## Ag1 Br4 Fe1 Na1 (space group P2/m)
HISS results
remark: another spin order may be lower
magnetic moment: 4.00 μB per formula unit

## Fe1 Ga1 Hf1 Ru1 (space group F4̄3m)
SOGGA results
remark: another spin order may be lower
net magnetic moment: 0.86 μB per formula unit